* CaFe2O6Sn (space group R3): r2SCAN+U oxygen 2p occupation number per atom 5.2, occupied O 2p band center relative to the valence band maximum -2.44 eV
* Zr2V4Ga3N3 (space group C2/c): r²SCAN gallium 4p occupation number per atom 2.4, centre of gravity of the occupied Ga 4p states with respect to the Fermi energy -3.62 eV, nitrogen 2p occupation number per atom 4.1, centre of gravity of the occupied N 2p states with respect to the Fermi energy -5.88 eV
* Mn2Si2Th (space group I4/mmm): r²SCAN silicon 3p occupation number per atom 3.1, centre of gravity of the occupied Si 3p states with respect to the Fermi energy -3.23 eV
* Ba6Rh2Au (space group P-31m): r²SCAN barium 5p occupation number per atom 6.0, centre of gravity of the occupied Ba 5p states with respect to the Fermi energy -14.02 eV, rhodium 4d occupation number per atom 9.1, centre of gravity of the occupied Rh 4d states with respect to the Fermi energy -1.66 eV, gold 5d occupation number per atom 9.9, centre of gravity of the occupied Au 5d states with respect to the Fermi energy -4.54 eV
* Bi2CuO12Se4 (space group P21/c): r2SCAN+U bismuth 6s occupation number per atom 1.9, occupied Bi 6s band center relative to the valence band maximum -7.97 eV, bismuth 6p occupation number per atom 1.2, occupied Bi 6p band center relative to the valence band maximum -3.96 eV, copper 3d occupation number per atom 9.2, occupied Cu 3d band center relative to the valence band maximum -3.40 eV
* YFeCuSi2 (space group I-4m2): r²SCAN silicon 3p occupation number per atom 3.2, centre of gravity of the occupied Si 3p states with respect to the Fermi energy -3.58 eV
* Al2Ca2MgO12Si3 (space group P1): r²SCAN aluminum 3p occupation number per atom 0.7, occupied Al 3p band center relative to the valence band maximum -3.54 eV, silicon 3p occupation number per atom 0.9, occupied Si 3p band center relative to the valence band maximum -4.47 eV, oxygen 2p occupation number per atom 5.2, occupied O 2p band center relative to the valence band maximum -2.48 eV
* Ge4Ir2Pt (space group C2/m): r²SCAN germanium 4p occupation number per atom 2.6, centre of gravity of the occupied Ge 4p states with respect to the Fermi energy -3.82 eV
* C13H11CdCl2NO5 (space group P21): r2SCAN+rVV10 nitrogen 2p occupation number per atom 3.5, occupied N 2p band center relative to the valence band maximum -6.71 eV, hydrogen 1s occupation number per atom 0.6, occupied H 1s band center relative to the valence band maximum -5.97 eV, cadmium 4d occupation number per atom 10, occupied Cd 4d band center relative to the valence band maximum -6.30 eV
* AlGe3Mo2 (space group P1): r²SCAN germanium 4p occupation number per atom 2.6, centre of gravity of the occupied Ge 4p states with respect to the Fermi energy -4.26 eV
* Pt2Se6Sn (space group C2/m): r2SCAN+rVV10 platinum 5d occupation number per atom 8.4, occupied Pt 5d band center relative to the valence band maximum -4.13 eV, tin 5s occupation number per atom 1.3, occupied Sn 5s band center relative to the valence band maximum -7.85 eV, tin 5p occupation number per atom 2.1, selenium 4p occupation number per atom 4.3
* Cs3EuF7 (space group Cm): r²SCAN cesium 5p occupation number per atom 5.9, occupied Cs 5p band center relative to the valence band maximum -4.82 eV, europium 5d occupation number per atom 1.1, occupied Eu 5d band center relative to the valence band maximum -2.01 eV, europium 4f occupation number per atom 5.9, occupied Eu 4f band center relative to the valence band maximum -1.62 eV
* Bi2Mn3O2Sr2 (space group I4/mmm): r²SCAN oxygen 2p occupation number per atom 5.3, centre of gravity of the occupied O 2p states with respect to the Fermi energy -4.66 eV
* La6AuIn3 (space group Pnnm): r²SCAN indium 5s occupation number per atom 1.2, centre of gravity of the occupied In 5s states with respect to the Fermi energy -5.15 eV, indium 5p occupation number per atom 2.1, centre of gravity of the occupied In 5p states with respect to the Fermi energy -1.18 eV
* CoCuNNi2 (space group P4/mmm): r²SCAN cobalt 3d occupation number per atom 7.6, centre of gravity of the occupied Co 3d states with respect to the Fermi energy -2.75 eV, nickel 3d occupation number per atom 8.8, centre of gravity of the occupied Ni 3d states with respect to the Fermi energy -2.00 eV, copper 3d occupation number per atom 9.8, centre of gravity of the occupied Cu 3d states with respect to the Fermi energy -2.50 eV
* GaYZn (space group Imm2): r²SCAN yttrium 4d occupation number per atom 2.3, centre of gravity of the occupied Y 4d states with respect to the Fermi energy -2.11 eV, zinc 3d occupation number per atom 9.9, centre of gravity of the occupied Zn 3d states with respect to the Fermi energy -7.47 eV, gallium 4s occupation number per atom 1.3, centre of gravity of the occupied Ga 4s states with respect to the Fermi energy -6.71 eV